DFT results

Compound  Space group  Case  Method  Remark  Result
WMo2CrN4  P3m1  substitutional C impurity at the N site (site 5 of 8), with 4.17% carbon  HSE06  doubtful: the average over energy may be far from the value at the Fermi level itself, and can even change the other way  near-Fermi-level density of states (DOS, window half-width ≈ 0.4 eV) 0.306 states/eV per atom
FePd2Pt2  I4/mmm  -  r2SCAN  -  D(EF) 0.81 per eV per atom
WPd2Pt3  P2/m  -  r2SCAN  -  W–Pt nearest-neighbor distance 2.72 angstrom; Pt–Pt nearest-neighbor distance 2.73 angstrom; W–Pd nearest-neighbor distance 2.73 angstrom
FrInBi2  C2/c  -  r2SCAN+rVV10  -  plasma frequency 0.59 eV; vF,rms 3.29 ×10⁵ m/s; resistivity–mean free path product (ρλ) 539 ×10⁻¹⁶ Ω m²; lowest plasma frequency ωp 0.41 eV; highest plasma frequency ωp in any direction 0.73 eV; electrical resistivity times electron mean free path (ρ·λ) for transport along the best axis 354 ×10⁻¹⁶ Ω m²